Task: estimate the r²SCAN+rVV10 result for ordered GaSb0.75As0.25 (P-43m).
Answer: vibrational entropy (50 K) 10.2 J/(mol K), vibrational entropy (100 K) 27.4 J/(mol K), vibrational entropy (200 K) 54.8 J/(mol K), vibrational entropy (298 K) 73.0 J/(mol K), vibrational entropy (600 K) 106.8 J/(mol K) and vibrational entropy (1000 K) 132.2 J/(mol K)

Task: estimate the r²SCAN+U result for MnSO3 (R-3).
Answer: vibrational entropy (50 K) 6.5 J/(mol K), vibrational entropy (100 K) 26.5 J/(mol K), vibrational entropy (200 K) 67.0 J/(mol K), vibrational entropy (298 K) 99.5 J/(mol K), vibrational entropy (600 K) 171.0 J/(mol K) and vibrational entropy (1000 K) 230.5 J/(mol K)

Q: What does r2SCAN give for BaGeIrO6 (P312)?
A: The vibrational entropy (50 K) is 18.9 J/(mol K), the vibrational entropy (100 K) is 54.9 J/(mol K), the vibrational entropy (200 K) is 125.1 J/(mol K), the vibrational entropy (298 K) is 185.4 J/(mol K), the vibrational entropy (600 K) is 318.6 J/(mol K) and the vibrational entropy (1000 K) is 427.5 J/(mol K).

Q: What does r2SCAN give for MgGa2GeO6 (C2/c)?
A: The vibrational entropy (50 K) is 10 J/(mol K), the vibrational entropy (100 K) is 42 J/(mol K), the vibrational entropy (200 K) is 116 J/(mol K), the vibrational entropy (298 K) is 181 J/(mol K), the vibrational entropy (600 K) is 327 J/(mol K) and the vibrational entropy (1000 K) is 447 J/(mol K).

Q: What does r2SCAN give for CaNbF7 (P2_1/m)?
A: The vibrational entropy (50 K) is 17.1 J/(mol K), the vibrational entropy (100 K) is 57.6 J/(mol K), the vibrational entropy (200 K) is 140.4 J/(mol K), the vibrational entropy (298 K) is 207.0 J/(mol K), the vibrational entropy (600 K) is 347.4 J/(mol K) and the vibrational entropy (1000 K) is 458.1 J/(mol K).

Q: What does r2SCAN give for ScP3O9 (Cc)?
A: The vibrational entropy (50 K) is 16 J/(mol K), the vibrational entropy (100 K) is 52 J/(mol K), the vibrational entropy (200 K) is 131 J/(mol K), the vibrational entropy (298 K) is 202 J/(mol K), the vibrational entropy (600 K) is 369 J/(mol K) and the vibrational entropy (1000 K) is 517 J/(mol K).

Q: What does r²SCAN+U give for Ba3CoSn2O9 (P-3m1)?
A: The vibrational entropy (50 K) is 26 J/(mol K), the vibrational entropy (100 K) is 99 J/(mol K), the vibrational entropy (200 K) is 248 J/(mol K), the vibrational entropy (298 K) is 363 J/(mol K), the vibrational entropy (600 K) is 600 J/(mol K) and the vibrational entropy (1000 K) is 786 J/(mol K).

Task: estimate the r2SCAN result for AuTaS2 (P-6m2).
Answer: vibrational entropy (50 K) 19.6 J/(mol K), vibrational entropy (100 K) 46.0 J/(mol K), vibrational entropy (200 K) 90.0 J/(mol K), vibrational entropy (298 K) 122.8 J/(mol K), vibrational entropy (600 K) 187.6 J/(mol K) and vibrational entropy (1000 K) 237.6 J/(mol K)